Simulation summary

AuAsTe in Pca21 by r2SCAN+rVV10 -> bandgap pressure coefficient αP -140 meV/GPa, computed volumetric deformation potential of the energy gap 4.10 eV, computed logarithmic volume derivative of the minimum direct bandgap 2.74 eV, K 29.4 GPa
hexagonal indium manganite in P63cm, hexagonal by r2SCAN+U -> bandgap pressure coefficient αP 7.6 meV/GPa, computed volumetric deformation potential of the energy gap -1.39 eV, computed logarithmic volume derivative of the minimum direct bandgap -1.39 eV, relative change in magnetic moment per unit volumetric strain, (dM/M)/(dV/V) 0.33, K 184 GPa
monoclinic BaSn(AsO4)2 in C2/m, monoclinic by r2SCAN -> bandgap pressure coefficient αP 58.8 meV/GPa, computed volumetric deformation potential of the energy gap -2.89 eV, computed logarithmic volume derivative of the minimum direct bandgap -2.17 eV, K 49.1 GPa
orthorhombic La2SnO2S3 in Pnma, orthorhombic by r2SCAN -> bandgap pressure coefficient αP -5.4 meV/GPa, computed volumetric deformation potential of the energy gap 0.37 eV, computed logarithmic volume derivative of the minimum direct bandgap 0.37 eV, K 68.4 GPa
YVS3 in Pnma by r2SCAN -> bandgap pressure coefficient αP 0.7 meV/GPa, computed volumetric deformation potential of the energy gap -0.06 eV, computed logarithmic volume derivative of the minimum direct bandgap 1.53 eV, relative change in magnetic moment per unit volumetric strain, (dM/M)/(dV/V) 0.22, K 88.5 GPa
cubic LiScNiSn in F-43m, cubic by r2SCAN -> bandgap pressure coefficient αP 15.5 meV/GPa, computed volumetric deformation potential of the energy gap -1.53 eV, computed logarithmic volume derivative of the minimum direct bandgap -1.35 eV, K 98.6 GPa
monoclinic Sr2BN2I in P21/m, monoclinic by r2SCAN -> bandgap pressure coefficient αP 84.8 meV/GPa, computed volumetric deformation potential of the energy gap -3.04 eV, computed logarithmic volume derivative of the minimum direct bandgap -3.55 eV, K 35.8 GPa
monoclinic Sc3O3N in P21/m, monoclinic by r2SCAN -> bandgap pressure coefficient αP -3.1 meV/GPa, computed volumetric deformation potential of the energy gap 0.57 eV, computed logarithmic volume derivative of the minimum direct bandgap 0.77 eV, K 187 GPa
Cs4Mg3H10 in Cmce by r2SCAN -> bandgap pressure coefficient αP 17.9 meV/GPa, computed volumetric deformation potential of the energy gap -0.37 eV, computed logarithmic volume derivative of the minimum direct bandgap -0.58 eV, K 20.6 GPa
SbF3 in Pnma by r2SCAN+rVV10 -> bandgap pressure coefficient αP -17.8 meV/GPa, computed volumetric deformation potential of the energy gap 0.37 eV, computed logarithmic volume derivative of the minimum direct bandgap 0.33 eV, K 20.5 GPa
C7H6ClNO4S in P-1 by r2SCAN+rVV10 -> bandgap pressure coefficient αP -137 meV/GPa, computed volumetric deformation potential of the energy gap 2.10 eV, computed logarithmic volume derivative of the minimum direct bandgap 1.91 eV, K 15.3 GPa
tetragonal Hf2FeNiBi2 in I-42d, tetragonal by r2SCAN -> bandgap pressure coefficient αP 2.9 meV/GPa, computed volumetric deformation potential of the energy gap -0.38 eV, computed logarithmic volume derivative of the minimum direct bandgap -0.82 eV, K 131 GPa
rhombohedral LaCr3(BO3)4 (lanthanum chromium borate) in R32, rhombohedral by r2SCAN+U -> bandgap pressure coefficient αP 23.9 meV/GPa, computed volumetric deformation potential of the energy gap -4.18 eV, computed logarithmic volume derivative of the minimum direct bandgap -4.18 eV, relative change in magnetic moment per unit volumetric strain, (dM/M)/(dV/V) 0.16, K 175 GPa
PdC10N2H8Br2Cl2 in P-1 by r2SCAN+rVV10 -> bandgap pressure coefficient αP 29.5 meV/GPa, computed volumetric deformation potential of the energy gap -0.34 eV, computed logarithmic volume derivative of the minimum direct bandgap -0.28 eV, K 11.5 GPa
C4HN5 in P21/c by r2SCAN+rVV10 -> bandgap pressure coefficient αP -125 meV/GPa, computed volumetric deformation potential of the energy gap 1.80 eV, computed logarithmic volume derivative of the minimum direct bandgap 1.80 eV, K 14.3 GPa
MgO (magnesium oxide) by r2SCAN -> bandgap pressure coefficient αP 61.1 meV/GPa, computed volumetric deformation potential of the energy gap -10.2 eV, computed logarithmic volume derivative of the minimum direct bandgap -10.2 eV, K 167 GPa; vs expt.: bulk modulus 162.2 GPa (298 K, isothermal)
tetragonal C4H6HgN8 in I41/a, tetragonal by r2SCAN+rVV10 -> bandgap pressure coefficient αP -70.4 meV/GPa, computed volumetric deformation potential of the energy gap 1.34 eV, computed logarithmic volume derivative of the minimum direct bandgap 1.90 eV, K 19.0 GPa
tremolite Ca2Mg5Si8O22(OH)2 by r2SCAN -> bandgap pressure coefficient αP 49.2 meV/GPa, computed volumetric deformation potential of the energy gap -3.96 eV, computed logarithmic volume derivative of the minimum direct bandgap -4.24 eV, K 80.6 GPa; vs expt.: bulk modulus 85 GPa (tremolite, single crystal, static compression XRD)
orthorhombic RuSbAs in Pmn21, orthorhombic by r2SCAN -> bandgap pressure coefficient αP 0.6 meV/GPa, computed volumetric deformation potential of the energy gap -0.09 eV, computed logarithmic volume derivative of the minimum direct bandgap -0.80 eV, K 140 GPa
tetragonal BiFeO4 in I41md, tetragonal by r2SCAN+U -> bandgap pressure coefficient αP 10.5 meV/GPa, computed volumetric deformation potential of the energy gap -1.74 eV, computed logarithmic volume derivative of the minimum direct bandgap -5.45 eV, relative change in magnetic moment per unit volumetric strain, (dM/M)/(dV/V) 0.09, K 166 GPa
monoclinic TaMoS4 in Cm, monoclinic by r2SCAN+rVV10 -> bandgap pressure coefficient αP -21.6 meV/GPa, computed volumetric deformation potential of the energy gap 0.87 eV, computed logarithmic volume derivative of the minimum direct bandgap 0.71 eV, relative change in magnetic moment per unit volumetric strain, (dM/M)/(dV/V) 2.04, K 40.2 GPa
Mg14ZnFeO16 in Pmmm by r2SCAN+U -> bandgap pressure coefficient αP 37.6 meV/GPa, computed volumetric deformation potential of the energy gap -6.36 eV, relative change in magnetic moment per unit volumetric strain, (dM/M)/(dV/V) 0.04, K 169 GPa
rhombohedral Sr4ZnRe2O12 in R-3m, rhombohedral by r2SCAN -> bandgap pressure coefficient αP 4.0 meV/GPa, computed volumetric deformation potential of the energy gap -0.49 eV, computed logarithmic volume derivative of the minimum direct bandgap -0.41 eV, K 121 GPa
orthorhombic MnF5 in Pnma, orthorhombic by r2SCAN+U+rVV10 -> bandgap pressure coefficient αP -69.5 meV/GPa, computed volumetric deformation potential of the energy gap 1.20 eV, computed logarithmic volume derivative of the minimum direct bandgap 1.20 eV, relative change in magnetic moment per unit volumetric strain, (dM/M)/(dV/V) 0.00, K 17.3 GPa
gamma-silver sulfide iodide by r2SCAN -> bandgap pressure coefficient αP 16.6 meV/GPa, computed volumetric deformation potential of the energy gap -0.78 eV, K 46.8 GPa
dipotassium rhodizonate (KC3O3) by r2SCAN -> bandgap pressure coefficient αP -68.5 meV/GPa, computed volumetric deformation potential of the energy gap 1.28 eV, computed logarithmic volume derivative of the minimum direct bandgap 0.90 eV, K 18.7 GPa
tetragonal C10H6Cl6N2Zn in P-4b2, tetragonal by r2SCAN+rVV10 -> bandgap pressure coefficient αP -21.7 meV/GPa, computed volumetric deformation potential of the energy gap 0.38 eV, computed logarithmic volume derivative of the minimum direct bandgap 0.08 eV, K 17.3 GPa
hexagonal InAlO3 in P63/mmc, hexagonal by r2SCAN -> bandgap pressure coefficient αP 36.5 meV/GPa, computed volumetric deformation potential of the energy gap -7.59 eV, computed logarithmic volume derivative of the minimum direct bandgap -8.20 eV, K 208 GPa
tetragonal InAsS4 in I-4, tetragonal by r2SCAN+rVV10 -> bandgap pressure coefficient αP -69.6 meV/GPa, computed volumetric deformation potential of the energy gap 1.56 eV, computed logarithmic volume derivative of the minimum direct bandgap 1.24 eV, K 22.4 GPa
K3NO4 in Pnma by r2SCAN -> bandgap pressure coefficient αP 161 meV/GPa, computed volumetric deformation potential of the energy gap -6.64 eV, computed logarithmic volume derivative of the minimum direct bandgap -6.64 eV, K 41.3 GPa
BaPtS2 in Cmcm by r2SCAN+rVV10 -> bandgap pressure coefficient αP -135 meV/GPa, computed volumetric deformation potential of the energy gap 6.25 eV, computed logarithmic volume derivative of the minimum direct bandgap 6.25 eV, K 46.4 GPa
orthorhombic C3H7MnNO6 in Pna21, orthorhombic by r2SCAN+U+rVV10 -> bandgap pressure coefficient αP -115 meV/GPa, computed volumetric deformation potential of the energy gap 3.45 eV, computed logarithmic volume derivative of the minimum direct bandgap 3.70 eV, relative change in magnetic moment per unit volumetric strain, (dM/M)/(dV/V) 0.02, K 30.1 GPa